First-principles data

MgCu2O3 (Cmmm, no. 65)
functional: GGA-PBEsol
volume of the conventional unit cell (12 atoms): 123.2 Å³

KHfBr2Cl (Cmcm, no. 63)
functional: GGA-PBEsol
unit-cell volume: 557.4 Å³
number of formula units Z: 4

ZrTa2Rh9 (P-3m1)
functional: r²SCAN
volume of the conventional unit cell: 175.9 Å³
number of formula units Z: 1

Na5OsO6 (C2/m, no. 12)
functional: r²SCAN+rVV10
volume of the conventional unit cell (Z = 2): 278.9 Å³
volume per atom: 11.62 Å³

BaP3 (P21/c, no. 14)
functional: r²SCAN+rVV10
cell volume (16 atoms): 399.4 Å³

SiCl4 (I-43m, no. 217)
functional: rVV10
cell volume (10 atoms): 313.9 Å³
volume per atom: 31.39 Å³

Gd3YV4O16 (C222)
functional: PBE+U
unit cell volume: 679.7 Å³
number of formula units Z: 2

AgZrVO5 (C2/c, no. 15)
functional: r²SCAN
unit-cell volume (Z = 4): 461.8 Å³